DFT results

[r2SCAN+D3(BJ)] As₂SSe₂ in R-3m, No. 166, +2.4% axial strain in the [11-20] direction: strain energy per atom = 4.257 meV atom⁻¹, uniaxial stress (tension positive) = 2.580 GPa
[r²SCAN] Ti4SiN2S in P-6m2: interband imaginary permittivity ε″ at 0.5 eV = 54, interband imaginary permittivity ε″ at 0.75 eV = 49, interband imaginary permittivity ε″ at 1 eV = 31, interband imaginary permittivity ε″ at 1.25 eV = 31, interband imaginary permittivity ε″ at 1.5 eV = 26, interband imaginary permittivity ε″ at 2 eV = 21
[r2SCAN+rVV10] CsS(010) [Immm] grown on Ba₂Bi₂O₅(10-1) [P2₁/c]: interfacial work of separation = 0.38 J/m2, shortest interatomic distance across the interface = 2.81 angstrom, interfacial dipole energy = 0.68 eV
[r2SCAN+U] AgUF6 in R-3: heat of formation = -3.12 eV atom⁻¹
[r²SCAN] Ba₂NiCu₃Si₂ in P3m1, No. 156: density of states at the Fermi energy = 0.39 per eV per atom
[r2SCAN+rVV10] Fe₂TaTe₃ in P2₁/m, No. 11, evaluated at temperature T = 600 K: median speed of the phonons responsible for heat conduction along the easiest heat-flow direction = 1.5 km s⁻¹, median lifetime of heat-carrying phonons along the direction of highest thermal conductivity = 13 ps
[r2SCAN+rVV10] amorphous Si50Al35Sr15 oxynitride with 11% N (remark: a learned potential made the glass): material density = 2.94 g/cm³
[r²SCAN] Pt₃Zn₂Al in P-3m1, No. 164: CIE L* = 78, a* value = 5, b* = 16, CIELAB chroma = 16
[r2SCAN+rVV10] a-SiMgON (29.3 at.% Si, 13.2 at.% Mg, 28.7 at.% O and 28.7 at.% N) (remark: a learned potential made the glass; this method failed its lab check; its conductivities tend to be low): AF thermal conductivity at 300 K = 1.17 W/(m·K), thermal diffusivity coefficient at 300 K = 0.547 mm²/s
[r2SCAN+rVV10] C₆H₆N₂O₈U in Pc, No. 7: single-crystal elastic constant C11 = 33.0 GPa, single-crystal elastic constant C12 = 19.7 GPa, single-crystal elastic constant C13 = 23.4 GPa, single-crystal elastic constant C22 = 41.0 GPa, single-crystal elastic constant C23 = 14.6 GPa, single-crystal elastic constant C33 = 63.6 GPa
[GGA-PBEsol] Au₂ZnCl₄ in I-42m, No. 121: volume = 26.2 Å³/atom
[r²SCAN] CePa₃O₈ in R-3m, No. 166: E_hull = 15 meV atom⁻¹, atomization energy per atom = 7.72 eV atom⁻¹, D_calc = 9.68 g/cm³, formation energy with SOC = -3.922 eV atom⁻¹
[r²SCAN] CaYPd₅Si₂ in P4/mmm, No. 123: ρλ product along the least favorable axis = 16.7 ×10⁻¹⁶ Ω m²
[HSE] MnMoF₆ in R-3, No. 148: calculated VBM–CBM gap = 2.27 eV
[HSE] Rb2LiPuBr6 in P21/c: calculated minimum direct band gap = 3.45 eV
[HSE] HfZrO₄ in Cmmm, No. 65, (110) face, outermost layer O, subsurface Zr, from the bulk band edges: surface EA = 3.28 eV
[r²SCAN] FeCu5 in Amm2: ω_p = 4.64 eV, square root of the mean-square Fermi velocity = 4.45 ×10⁵ m/s, ρ_0 × λ = 11.4 ×10⁻¹⁶ Ω m², min. plasma freq. = 3.09 eV, largest principal plasma frequency = 5.74 eV, resistivity scaling figure of merit ρλ for the best axis = 7.47 ×10⁻¹⁶ Ω m²
[r²SCAN] La₃PtSi₃ in Imm2, No. 44: single-crystal elastic constant C44 = 29.1 GPa, single-crystal elastic constant C55 = 25.0 GPa, single-crystal elastic constant C66 = 47.1 GPa
[r²SCAN] NiPdPtCu in I-4m2, No. 119: Ni 3d PDOS at E_F (states/eV/Ni atom) = 1.00, Pd 4d PDOS at E_F (states/eV/Pd atom) = 0.48, Pt 5d PDOS at E_F (states/eV/Pt atom) = 0.60, Cu 3d PDOS at E_F (states/eV/Cu atom) = 0.24
[r2SCAN with HSE06 band edges] Pd₃Au/a-ZrO₂ (remark: a learned potential made the glass; doubtful): p-type barrier height = 2.93 eV
[r²SCAN] GdPdSb₂ in P4/nmm, No. 129, (101) face, slab thickness = 8.0 Å (remark: doubtful: it includes the strain energy of another functional's geometry): γ_surf = 0.79 J/m2
[r²SCAN] Pd₅Cu₂Al in Pbam, No. 55: size of the Al NMR quadrupolar coupling C_Q = 4.49 MHz, highest-frequency Al NQR line = 1.29 MHz
[WC] YCu₃P₂ in P-1, No. 2, neutral Cu self-interstitial (Cuᵢ), 24-atom simulation cell: D(E) averaged from about 0.4 eV below to about 0.4 eV above E_F = 0.248 states/eV per atom
[r2SCAN+rVV10] Pd(001) on NaCl(001) (rock salt structure): film–substrate separation = 2.64 angstrom